Q: What does PBEsol give for GeHfO4 [Pmn21, No. 31]?
A: The volume of the conventional unit cell (12 atoms) is 212.6 Å³ and the volume per atom is 17.71 Å³.

Task: estimate the r2SCAN+D4 result for Hg3SeTe2 [P63mc, No. 186].
Answer: unit cell volume 398.3 Å³ and number of atoms in the cell 12

Task: estimate the r²SCAN result for PdNb2O6 [Immm].
Answer: cell volume V 441.4 Å³ and number of formula units Z 4

Task: estimate the MACE-MPA-0 (machine-learned potential) result for NaAlH4 [P42/nmc].
Answer: unit-cell volume 156.1 Å³, number of formula units Z 2 and volume per atom 13.00 Å³

Q: What does r2SCAN+rVV10 give for CrMnSe4 [C2/m, No. 12]?
A: The unit cell volume (Z = 2) is 246.6 Å³.

Task: estimate the r²SCAN result for CaNSr [R3m, No. 160].
Answer: cell volume V (hexagonal axes, 9 atoms) 240.4 Å³

Q: What does r2SCAN+rVV10 give for Zr2SnB [P63/mmc]?
A: The unit-cell volume is 154.1 Å³ and the number of formula units Z is 2.

Task: estimate the r²SCAN result for B6P [Pmna, No. 53].
Answer: unit cell volume (28 atoms) 251.7 Å³